Calculations on Ba2HgZnO2Se2 in P3m1, no. 156 with r2SCAN+SOC yield a valence spin splitting of 0.00 meV, a conduction spin splitting of 0.00 meV and a conduction spin splitting coefficient α of 0.27 eV Å.

With DFT-r2SCAN, we obtain for ScCo3Si2 in P6/mmm an electrons per atom (filled shells, Sc 3d) of 1.9, a band centre from the Fermi level (filled shells, Sc 3d) of -2.16 eV, an electrons per atom (filled shells, Co 3d) of 8.0, a band centre from the Fermi level (filled shells, Co 3d) of -1.88 eV, an electrons per atom (filled shells, Si 3p) of 3.0 and a band centre from the Fermi level (filled shells, Si 3p) of -4.34 eV.

Experimentally, Al on Al2O3 has a Schottky barrier for electrons of 1.49 eV (film, interface of oxide with parent Al electrode, internal photoemission). With r2SCAN+rVV10 with HSE06 band edges, we obtain for Al(001) in contact with Al2O3(100) (β-gallia structure) an electron barrier of 3.22 eV.

With r2SCAN+rVV10, we obtain for Sb4As2Se3 in C2/m an interband ε2 (0.5 eV) of 77, an interband ε2 (0.75 eV) of 48, an interband ε2 (1 eV) of 37, an interband ε2 (1.25 eV) of 35, an interband ε2 (1.5 eV) of 35 and an interband ε2 (2 eV) of 27.

Calculations on electrons as charge carriers in Ca2BiScO6 in P2_1/c, no. 14 with HSE06+SOC yield a Seebeck coefficient at 900 K (doping 1e+18 per cm³) of -676 μV/K, a Seebeck coefficient at 900 K (doping 1e+19 per cm³) of -478 μV/K, a Seebeck coefficient at 900 K (doping 1e+20 per cm³) of -290 μV/K and a Seebeck coefficient at 900 K (doping 1e+21 per cm³) of -134 μV/K.

Calculations on CsCaBN2 in I-4m2, no. 119 with DFT-PBEsol yield a lowest optical phonon at the zone centre (negative if imaginary) of -207.0 cm⁻¹.

With DFT-r2SCAN, we obtain for Ho2NiAs2 in P6_3/mmc, no. 194 a plasma energy of 2.1 eV, a root mean square Fermi speed of 0.41 ×10⁶ m/s, a states of both spins at Fermi level of 0.20 per eV per atom, an electron phonon coupling lambda of 0.24, a transport electron phonon coupling of 0.24 and a phonon energy below which half of the transport coupling lies of 11 meV.

With DFT-r2SCAN, we obtain for YBiO4 in P21/c a mean Bader charge (Y) of 2.29 e, a mean Bader charge (Bi) of 2.63 e and a mean Bader charge (O) of -1.23 e.

With DFT-r2SCAN, we obtain for 151Eu Mössbauer spectroscopy of EuGdAl3O7 in P2_1, no. 4 an isomer shift against EuF3 (Eu) of -13.4 mm/s, a quadrupole coupling (Eu) of -25.71 mm/s, a field gradient Vzz (Eu) of -20.5 ×10²¹ V/m² and a field gradient's asymmetry (Eu) of 0.19.

With revTPSS, we obtain for HfPdAgAl in P-43m, no. 215 (remark: doubtful: it includes the strain energy of another functional's geometry) a formation energy of -0.48 eV per atom.

With DFT-r2SCAN, we obtain for Cu6TaVSe8 in P-4m2, no. 115 a field gradient Vzz (Ta) of -1.04 ×10²¹ V/m², a field gradient's asymmetry (Ta) of 0.00, a quadrupole coupling size (Ta) of 79.5 MHz, a highest NQR line (Ta) of 17.0 MHz, a field gradient Vzz (V) of 0.24 ×10²¹ V/m² and a field gradient's asymmetry (V) of 0.00.

With DD-r2SCANH, we obtain for Li3YSc2S3Te3 in P31m, no. 157 a computed band gap of 2.41 eV.

With DFT-r2SCAN, we obtain for PbMnPtO6 in P-31c, no. 163 a volume of 11.4 Å³ per atom.

With DFT-r2SCAN, we obtain for alpha-Na2PtO3 in C2/c, no. 15 (calculated at 600 K) a cubic forces at classical thermal displacements percent of harmonic of 23, a four phonon percent of heat carrying phonons scattering of 16 and a tunnelling percent of conductivity of 11.

Calculations on Ta3W(PO4)6 in R3 with DFT-HSE06 yield a sizes of the largest moments within atomic spheres (W) of 1.48 μB.

Calculations on LuCo2Ge2 in I4/mmm, no. 139 (+3% [001] uniaxial strain) with DFT (LDA) yield a volume of 14.7 Å³ per atom.

With DFT-HSE06, we obtain for BaZnTe2O7 in Ama2, no. 40 a lowest optical phonon at the zone centre (negative if imaginary) of 58.96 cm⁻¹.

Calculations on AgCu2Se2 in P-4m2 with r2SCAN+rVV10 yield a volume of 19.9 Å³ per atom.

With DFT-r2SCAN, we obtain for Er3GaS6 in Cmc2_1, no. 36 a strongest infrared line of 210 cm-1, a strongest infrared line's intensity of 774 km/mol, a total infrared intensity of 4067 km/mol and a highest polar longitudinal frequency of 387 cm-1.

With DFT-r2SCAN, we obtain for NaMg2Zn2Bi3 in R-3m, no. 166 a formation energy of -0.23 eV per atom.

Calculations on LiPdPSe4 in I4/mcm, no. 140 with DFT-r2SCAN yield an electron density of states mass of 1.0 m_e, an effective density of conduction states at 300 K of 2.6e+19 per cm³, a distance to the next conduction band of 0.52 eV, a hole mass of 1.0 m_e, a hole density of states mass of 1.0 m_e and an effective density of valence states at 300 K of 2.6e+19 per cm³.

Calculations on Sr4Hf3TiO12 in P-1, no. 2 with DD-RSH-CAM with spin-orbit coupling yield a computed band gap of 5.70 eV.

With DFT-r2SCAN, we obtain for FeNi6Pd in P-6m2, no. 187 a net magnetic moment of 0.99 μB per atom.

Calculations on Hf2ON2 in C2, no. 5 with DFT-HSE06 yield a computed band gap of 3.55 eV.

Calculations on InAl3AsSb3 in R3m, no. 160 with PET-OMAD-S (machine-learned potential) yield a lowest optical phonon at the zone centre (negative if imaginary) of 31.60 cm⁻¹, a mean lattice thermal conductivity at 300 K of 8.991 W/(m K), a lattice thermal conductivity across the c axis at 300 K of 11.14 W/(m K), a lattice thermal conductivity along the c axis at 300 K of 4.698 W/(m K) and a mean lattice thermal conductivity at 300 K with a single isotope of each element of 9.062 W/(m K).

With r2SCAN+U, we obtain for Sr4Mn3O8Cl2 in I4/mmm, no. 139 an energy above hull of 0.0 meV/atom and a density of 4.92 g/cm³.

Calculations on Sc3P2Se in P-3m1, no. 164 with DFT-r2SCAN (remark: metallic, and in good metals electrons carry most of the heat) yield a bulk over shear modulus of 1.42, a longitudinal sound speed of 6.89 km/s, a transverse sound speed of 4.15 km/s, a mean sound speed of 4.59 km/s, a Debye temperature of 509 K and a minimum lattice thermal conductivity of 1.2 W/(m K).

Calculations on Y6As3TeS2 in C2/m, no. 12 with DFT-r2SCAN yield a computed band gap of 0.00 eV.

Calculations on Se2S in P1, no. 1 with r2SCAN+rVV10 yield a mean Bader charge (Se) of 0.13 e and a mean Bader charge (S) of -0.26 e.

Calculations on Ir(111) in contact with ZrO2-ended BaZrO3(001) (cubic perovskite type) with r2SCAN+rVV10 (remark: this method failed a lab check: a work of adhesion's change between two substrates) yield a work of separation of 1.32 J/m², a work of adhesion (at most twice the metal's surface energy) of 1.32 J/m² and a contact angle of 123 degrees.

With DFT-r2SCAN, we obtain for Ni3PtCu3 in P6_3/m, no. 176 a field gradient Vzz (Ni) of 2.35 ×10²¹ V/m², a field gradient's asymmetry (Ni) of 0.58, a quadrupole coupling size (Ni) of 9.21 MHz, a highest NQR line (Ni) of 4.85 MHz, a field gradient Vzz (Cu) of -1.00 ×10²¹ V/m² and a field gradient's asymmetry (Cu) of 0.07.

With DFT (LDA), we obtain for LaMo5 in P4/mmm a computed band gap of 0.00 eV.